DFT results

Calculations on InAlCr2O6 (R3) with r2SCAN+U yield a bulk over shear modulus of 2.01, a longitudinal sound speed of 8.13 km/s, a transverse sound speed of 4.45 km/s, a mean sound speed of 4.96 km/s, a Debye temperature of 683 K and a minimum lattice thermal conductivity of 2.0 W/(m K).
Calculations on Dy2NiMnO6 (P21/c) with r2SCAN+U (remark: 4f moments left out) yield a net magnetic moment of 0.5 μB/atom.